Calculated properties

Ti2Au3Zn (space group P-3m1, no. 164) / r2SCAN / net magnetic moment 1.49 μB per formula unit
Rb2PbSnO3 (space group R3m) / r2SCAN+rVV10 / net magnetic moment 0.00 μB per formula unit